Calculated properties

* perovskite sodium magnesium hydride: HSE06 hybrid DFT computed E$_g$ (direct) 4.53 eV, computed band gap including spin-orbit coupling 4.53 eV